{"formula": "Pt₂Ni₂ZrHf₂As₄", "sg": "Pm", "xc": "DFT (r2SCAN)", "energy above the convex hull [meV atom⁻¹]": 88, "crystal binding energy relative to isolated atoms [eV/atom]": 5.44, "DOS(E_F) [per eV per atom]": 0.22, "Sommerfeld constant without mass enhancement [mJ/(mol K²)]": 5.7, "volumetric mass density [g cm⁻³]": 11.14, "formation energy per atom including spin-orbit coupling [eV/atom]": -0.836}
{"formula": "IrGd₃", "sg": "Pnma", "xc": "DFT (r2SCAN)", "energy above the convex hull [meV atom⁻¹]": 5, "crystal binding energy relative to isolated atoms [eV/atom]": 5.33, "DOS(E_F) [per eV per atom]": 0.75, "Sommerfeld constant without mass enhancement [mJ/(mol K²)]": 7.12, "volumetric mass density [g cm⁻³]": 9.84, "formation energy per atom including spin-orbit coupling [eV/atom]": -0.528}
{"formula": "Ni₃Sm₂Si₅", "sg": "Ibam", "xc": "DFT (r2SCAN)", "energy above the convex hull [meV atom⁻¹]": 0.0, "DOS(E_F) [per eV per atom]": 0.24, "Sommerfeld constant without mass enhancement [mJ/(mol K²)]": 5.6, "volumetric mass density [g cm⁻³]": 6.70}
{"formula": "Cu₃Ni₉Ta₄", "sg": "Pmm2", "xc": "DFT (r2SCAN)", "energy above the convex hull [meV atom⁻¹]": 24, "crystal binding energy relative to isolated atoms [eV/atom]": 5.58, "DOS(E_F) [per eV per atom]": 0.45, "Sommerfeld constant without mass enhancement [mJ/(mol K²)]": 17.0, "volumetric mass density [g cm⁻³]": 12.24, "formation energy per atom including spin-orbit coupling [eV/atom]": -0.248}
{"formula": "La6Sb2As3Te", "sg": "C2/m", "xc": "r²SCAN+rVV10", "energy above the convex hull [meV atom⁻¹]": 7, "crystal binding energy relative to isolated atoms [eV/atom]": 5.31, "DOS(E_F) [per eV per atom]": 0.22, "Sommerfeld constant without mass enhancement [mJ/(mol K²)]": 6.4, "volumetric mass density [g cm⁻³]": 6.22, "formation energy per atom including spin-orbit coupling [eV/atom]": -1.761}
{"formula": "Zr6MoRu5", "sg": "Cmmm", "xc": "DFT (r2SCAN)", "energy above the convex hull [meV atom⁻¹]": 16, "crystal binding energy relative to isolated atoms [eV/atom]": 6.54, "DOS(E_F) [per eV per atom]": 0.38, "Sommerfeld constant without mass enhancement [mJ/(mol K²)]": 10.8, "volumetric mass density [g cm⁻³]": 9.10}
{"formula": "Mg2In2Sn", "sg": "C2/c", "xc": "DFT (r2SCAN)", "energy above the convex hull [meV atom⁻¹]": 111, "crystal binding energy relative to isolated atoms [eV/atom]": 2.34, "DOS(E_F) [per eV per atom]": 0.37, "Sommerfeld constant without mass enhancement [mJ/(mol K²)]": 4.35, "volumetric mass density [g cm⁻³]": 5.19, "formation energy per atom including spin-orbit coupling [eV/atom]": -0.047}
{"formula": "Ag6Al5", "sg": "Cm", "xc": "DFT (r2SCAN)", "energy above the convex hull [meV atom⁻¹]": 36, "crystal binding energy relative to isolated atoms [eV/atom]": 3.21, "DOS(E_F) [per eV per atom]": 0.32, "Sommerfeld constant without mass enhancement [mJ/(mol K²)]": 8.2, "volumetric mass density [g cm⁻³]": 7.16}
{"formula": "Fe₄ScSi₂", "sg": "Pnnm", "xc": "DFT (r2SCAN)", "energy above the convex hull [meV atom⁻¹]": 20, "crystal binding energy relative to isolated atoms [eV/atom]": 4.96, "DOS(E_F) [per eV per atom]": 0.49, "Sommerfeld constant without mass enhancement [mJ/(mol K²)]": 8.12, "volumetric mass density [g cm⁻³]": 5.84}
{"formula": "Pt₃NiCa₂Si₄", "sg": "P-4m2", "xc": "DFT (r2SCAN)", "energy above the convex hull [meV atom⁻¹]": 0.0, "crystal binding energy relative to isolated atoms [eV/atom]": 5.38, "DOS(E_F) [per eV per atom]": 0.43, "Sommerfeld constant without mass enhancement [mJ/(mol K²)]": 10.2, "volumetric mass density [g cm⁻³]": 8.23, "formation energy per atom including spin-orbit coupling [eV/atom]": -0.919}
{"formula": "Sr8NiZn2", "sg": "C2/m", "xc": "r²SCAN+rVV10", "energy above the convex hull [meV atom⁻¹]": 101, "crystal binding energy relative to isolated atoms [eV/atom]": 2.15, "DOS(E_F) [per eV per atom]": 0.82, "Sommerfeld constant without mass enhancement [mJ/(mol K²)]": 21.1, "volumetric mass density [g cm⁻³]": 3.12}
{"formula": "PtCo₄Fe", "sg": "P6/mmm", "xc": "DFT (r2SCAN)", "energy above the convex hull [meV atom⁻¹]": 94, "crystal binding energy relative to isolated atoms [eV/atom]": 4.93, "DOS(E_F) [per eV per atom]": 0.63, "Sommerfeld constant without mass enhancement [mJ/(mol K²)]": 8.88, "volumetric mass density [g cm⁻³]": 11.28, "formation energy per atom including spin-orbit coupling [eV/atom]": -0.053}
{"formula": "AlAgBa₂", "sg": "R3m", "xc": "r²SCAN+rVV10", "energy above the convex hull [meV atom⁻¹]": 66, "crystal binding energy relative to isolated atoms [eV/atom]": 3.03, "DOS(E_F) [per eV per atom]": 0.56, "Sommerfeld constant without mass enhancement [mJ/(mol K²)]": 5.24, "volumetric mass density [g cm⁻³]": 4.17}
{"formula": "IrYC", "sg": "P4₂/mmc", "xc": "DFT (r2SCAN)", "energy above the convex hull [meV atom⁻¹]": 21, "crystal binding energy relative to isolated atoms [eV/atom]": 6.91, "DOS(E_F) [per eV per atom]": 0.39, "Sommerfeld constant without mass enhancement [mJ/(mol K²)]": 2.73, "volumetric mass density [g cm⁻³]": 9.81, "formation energy per atom including spin-orbit coupling [eV/atom]": -0.620}
{"formula": "AlCrV₂", "sg": "P4/mmm", "xc": "DFT (r2SCAN)", "energy above the convex hull [meV atom⁻¹]": 102, "crystal binding energy relative to isolated atoms [eV/atom]": 4.23, "DOS(E_F) [per eV per atom]": 0.44, "Sommerfeld constant without mass enhancement [mJ/(mol K²)]": 4.16, "volumetric mass density [g cm⁻³]": 5.43}
{"formula": "In₂Ni₉Sc", "sg": "R-3m", "xc": "DFT (r2SCAN)", "energy above the convex hull [meV atom⁻¹]": 68, "crystal binding energy relative to isolated atoms [eV/atom]": 4.39, "DOS(E_F) [per eV per atom]": 0.81, "Sommerfeld constant without mass enhancement [mJ/(mol K²)]": 22.9, "volumetric mass density [g cm⁻³]": 8.56}
{"formula": "Zn₂Zr₃Hf", "sg": "P4/mmm", "xc": "DFT (r2SCAN)", "energy above the convex hull [meV atom⁻¹]": 28, "crystal binding energy relative to isolated atoms [eV/atom]": 4.59, "DOS(E_F) [per eV per atom]": 0.79, "Sommerfeld constant without mass enhancement [mJ/(mol K²)]": 11.16, "volumetric mass density [g cm⁻³]": 8.07, "formation energy per atom including spin-orbit coupling [eV/atom]": -0.197}
{"formula": "Mn₃AgCl₈", "sg": "C2/m", "xc": "r²SCAN+U+rVV10", "energy above the convex hull [meV atom⁻¹]": 17, "DOS(E_F) [per eV per atom]": 0.25, "Sommerfeld constant without mass enhancement [mJ/(mol K²)]": 7.0, "volumetric mass density [g cm⁻³]": 3.37}
{"formula": "Mn₂NbTi₃", "sg": "P4/mmm", "xc": "DFT (r2SCAN)", "energy above the convex hull [meV atom⁻¹]": 36, "crystal binding energy relative to isolated atoms [eV/atom]": 4.54, "DOS(E_F) [per eV per atom]": 0.89, "Sommerfeld constant without mass enhancement [mJ/(mol K²)]": 12.66, "volumetric mass density [g cm⁻³]": 6.48}
{"formula": "Zn₃Ru₄Nb₂", "sg": "P-3m1", "xc": "DFT (r2SCAN)", "energy above the convex hull [meV atom⁻¹]": 27, "crystal binding energy relative to isolated atoms [eV/atom]": 5.00, "DOS(E_F) [per eV per atom]": 0.31, "Sommerfeld constant without mass enhancement [mJ/(mol K²)]": 6.57, "volumetric mass density [g cm⁻³]": 10.02}
{"formula": "In₃Au₄Ag₄", "sg": "Immm", "xc": "DFT (r2SCAN)", "energy above the convex hull [meV atom⁻¹]": 69, "crystal binding energy relative to isolated atoms [eV/atom]": 3.05, "DOS(E_F) [per eV per atom]": 0.30, "Sommerfeld constant without mass enhancement [mJ/(mol K²)]": 7.7, "volumetric mass density [g cm⁻³]": 12.52, "formation energy per atom including spin-orbit coupling [eV/atom]": -0.105}
{"formula": "In₃AgPt₂Y₂La", "sg": "Amm2", "xc": "DFT (r2SCAN)", "energy above the convex hull [meV atom⁻¹]": 17, "crystal binding energy relative to isolated atoms [eV/atom]": 4.65, "DOS(E_F) [per eV per atom]": 0.48, "Sommerfeld constant without mass enhancement [mJ/(mol K²)]": 10.08, "volumetric mass density [g cm⁻³]": 9.34, "formation energy per atom including spin-orbit coupling [eV/atom]": -0.911}
{"formula": "GaRe₄Ti₅", "sg": "P4/mmm", "xc": "DFT (r2SCAN)", "energy above the convex hull [meV atom⁻¹]": 24, "crystal binding energy relative to isolated atoms [eV/atom]": 6.14, "DOS(E_F) [per eV per atom]": 0.63, "Sommerfeld constant without mass enhancement [mJ/(mol K²)]": 14.8, "volumetric mass density [g cm⁻³]": 11.58, "formation energy per atom including spin-orbit coupling [eV/atom]": -0.480}
{"formula": "Zn₂Au₃Sr₃", "sg": "Cmcm", "xc": "DFT (r2SCAN)", "energy above the convex hull [meV atom⁻¹]": 15, "crystal binding energy relative to isolated atoms [eV/atom]": 2.98, "DOS(E_F) [per eV per atom]": 0.54, "Sommerfeld constant without mass enhancement [mJ/(mol K²)]": 10.24, "volumetric mass density [g cm⁻³]": 8.08, "formation energy per atom including spin-orbit coupling [eV/atom]": -0.661}